DFT results

Formula & Symmetry & Functional & Volume of the conventional unit cell (Z = 1) [Å³] & Volume per atom [Å³] \\
\hline
MoNO$_2$F$_5$ & P1 & r2SCANh & 131.2 & 14.58 \\